Simulation summary

| Compound | Symmetry | Case | Theory | Remark | Result | lab value |
|---|---|---|---|---|---|---|
| Sr₂NbN₃ (strontium niobium nitride) | Cmc2₁, orthorhombic | - | DFT (r2SCAN) | - | me* 1.10 m_e | - |
| EuAmZrVO₆ | Cm, monoclinic | - | r2SCAN+U | - | absolute value of the nuclear quadrupole coupling constant of vanadium 9.46 MHz; max. NQR freq. (V) 2.03 MHz | - |
| Rb2AgVS4 | Fddd | - | r2SCAN+rVV10 | - | absolute value of the nuclear quadrupole coupling constant of sulfur 6.89 MHz; max. NQR freq. (S) 3.89 MHz | - |
| NbAs (niobium monoarsenide) | I4₁md, tetragonal | mobile electrons | HSE06 + SOC | - | thermopower at room temperature for a doping level of 1e+18 cm⁻³ -2 μV/K; thermopower at room temperature for a doping level of 1e+19 cm⁻³ -20 μV/K; thermopower at room temperature for a doping level of 1e+20 cm⁻³ -93 μV/K; thermopower at room temperature for a doping level of 1e+21 cm⁻³ -47 μV/K | - |
| LaTaO₄ (lanthanum orthotantalate) | Cmc2₁, orthorhombic | -3.6% biaxial (010) strain at constant perpendicular cell length | DFT (r2SCAN) | - | ΔE vs. the undeformed cell 57.45 meV atom⁻¹; half-trace of the in-plane stress tensor (compression negative) -20.38 GPa | - |
| CuP₃O₈ | C2/m, monoclinic | hole-type charge carriers | r2SCAN + SOC | The holes are so heavy that they may hop rather than move in bands, which the calculation assumes | thermopower at 600 K for a doping level of 1e+18 cm⁻³ 827 μV/K; thermopower at 600 K for a doping level of 1e+19 cm⁻³ 628 μV/K; thermopower at 600 K for a doping level of 1e+20 cm⁻³ 430 μV/K; thermopower at 600 K for a doping level of 1e+21 cm⁻³ 227 μV/K | - |
| MoPt2-type WPt₂ | - | T/K = 600 | DFT (r2SCAN) | metallic, and in good metals electrons carry most of the heat; by r2SCAN, their part is 45 W/(m K) at 300 K; the lattice part leaves out scattering by electrons, so may be too high | lattice thermal conductivity (kL) 6.2 W/m·K; lattice contribution to thermal conductivity in the isotopically pure limit 6.3 W/m·K; lattice thermal conductivity κL for 100 nm grains 5.3 W/m·K; lattice contribution to the thermal diffusivity 2.3 mm²/s; isochoric heat capacity per unit volume 2.71 MJ/(m³ K); heat-capacity-weighted anharmonic phonon linewidth as a percentage of frequency 1.3 | - |
| TiAgCu4 | F-43m | +3% shear strain between [001] and [110] | hybrid DFT (HSE06) | - | calculated bandgap energy 0.00 eV | - |
| SnW₂O₈ (tin tungsten oxide) | P2/c, monoclinic | T/K = 600 | DFT (r2SCAN) | - | median phonon mean free path for heat conduction 40 nm; v_median of heat-carrying phonons 2.5 km s⁻¹; median phonon lifetime (heat-carrying modes) 13 ps | - |
| Ni3B7O13Cl | F-43c | - | hybrid DFT (HSE06) | - | ε∞ 3.23; index of refraction 1.80; double refraction 0.000; normal-incidence reflectance below the band gap 0.081; optical polarizability 21.9 Å³ per formula unit | - |
| Li₂Mg₂Si₄O₁₁ | P1̄, triclinic | - | DFT (r2SCAN) | - | formation energy per atom -2.94 eV atom⁻¹ | - |
| alpha-quartz germanium(IV) oxide | P3₁21, trigonal | uniaxial [11̄00] strain of -1.6% | hybrid DFT (HSE06) | - | calculated direct band gap 5.516 eV | unstrained GeO2 (hexagonal, quartz type, P3121): band gap = 6.6 eV |